{"compound": "H9K2Re", "space_group": "P-62m", "method": "BLYP", "unit cell volume [Å³]": 472.3, "number of atoms in the cell": 36, "volume per atom [Å³]": 13.12}
{"compound": "AgBi3CaRhTi", "space_group": "Pmm2", "method": "DFT-r2SCAN", "unit cell volume [Å³]": 345.8, "number of atoms in the cell": 14, "volume per atom [Å³]": 24.70}
{"compound": "IrRu3", "space_group": "P6_3/mmc", "method": "DFT-PBEsol", "unit cell volume (8 atoms) [Å³]": 107.9, "volume per atom [Å³]": 13.49}
{"compound": "Al4GaInY2", "space_group": "P4/mmm", "method": "DFT-r2SCAN", "unit-cell volume [Å³]": 160.1, "number of formula units Z": 1}
{"compound": "Co3FeNi3Pt", "space_group": "Pmm2", "method": "MACE-MPA-0 (machine-learned potential)", "unit cell volume [Å³]": 94.74, "number of formula units Z": 1}
{"compound": "CuF3", "space_group": "Fd-3m", "method": "DFT-r2SCAN", "volume of the unit cell [Å³]": 984.3, "number of formula units Z": 16}
{"compound": "CrHf2N5TiW", "space_group": "Imm2", "method": "DFT-PBEsol", "unit-cell volume (Z = 2) [Å³]": 202.5, "volume per atom [Å³]": 10.12}
{"compound": "CoHf2Sb", "space_group": "P2_1/m", "method": "DFT-r2SCAN", "cell volume [Å³]": 153.9, "number of formula units Z": 2}
{"compound": "AlLa6Pd2", "space_group": "Immm", "method": "DFT-r2SCAN", "cell volume (Z = 4) [Å³]": 1104, "volume per atom [Å³]": 30.68}
{"compound": "Ho4RhTl", "space_group": "F-43m", "method": "DFT-r2SCAN", "volume of the conventional unit cell (Z = 16) [Å³]": 2481}
{"compound": "KNaTe", "space_group": "P4/nmm", "method": "DFT-r2SCAN", "volume of the conventional unit cell [Å³]": 209.5, "number of formula units Z": 2}
{"compound": "N4NbTi2Zr", "space_group": "Pmm2", "method": "DFT-PBEsol", "volume of the conventional unit cell (Z = 1) [Å³]": 81.65, "volume per atom [Å³]": 10.21}
{"compound": "NaBa2Ta3O10", "space_group": "I-4m2", "method": "DFT-r2SCAN", "cell volume V (32 atoms) [Å³]": 475.8, "volume per atom [Å³]": 14.87}
{"compound": "MgZn3Hg2S5Se", "space_group": "Cm", "method": "PET-MAD-S 1.6 (machine-learned potential)", "unit cell volume [Å³]": 542.8, "number of atoms in the cell": 24, "volume per atom [Å³]": 22.62}
{"compound": "Mg2TeSe", "space_group": "P4/mmm", "method": "r2SCAN+rVV10", "unit cell volume [Å³]": 93.02, "number of formula units Z": 1}
{"compound": "Nb4Ta3", "space_group": "R3m", "method": "DFT-r2SCAN", "conventional cell volume (hexagonal axes) [Å³]": 378.7, "number of atoms in the cell": 21}